With r²SCAN+U, we obtain for monoclinic KMn2O4 in #15 a M_tot per f.u. of 0.00 μB. With r²SCAN+rVV10, we obtain for CeS in Fm-3m (remark: in its own antiferromagnetic order) a magnetic moment per formula unit of 0.00 μB. With r2SCAN, we obtain for monoclinic KLaSi in #11 (remark: the magnetic order is undecided) a magnetic moment per formula unit of 0.10 μB. Calculations on orthorhombic NaAlP2S6 in #43 with r2SCAN yield a total magnetic moment of 0.00 μB per formula unit. Calculations on RbGeIO6 in P312 with HSE06 yield a magnetic moment of 0.00 μB/formula unit. Calculations on tetragonal ScGeSbO6 in #102 with r2SCAN yield a total magnetic moment per formula unit of 0.00 μB. With AM05, we obtain for cubic Sr2FeMoSe6 in #225 (remark: another spin order may be lower) a magnetic moment of 4.69 μB per formula unit. Calculations on triclinic CoNb3(PO4)6 in #1 with r²SCAN+U yield a total magnetic moment of 4.00 μB per formula unit. Calculations on monoclinic Mn4AlFeCo2C8 in #5 with HSE06 (remark: another spin order may be lower) yield a net magnetic moment of 10.78 μB per formula unit. Calculations on orthorhombic Ti2Si in #71 with r2SCAN yield a magnetic moment of 0.00 μB/formula unit. Calculations on CsCl-type NiMn with r²SCAN-L yield a magnetic moment per formula unit of 4.51 μB. With r2SCAN, we obtain for trigonal Ti11MoSn6 in #162 a net magnetic moment of 0.00 μB per formula unit.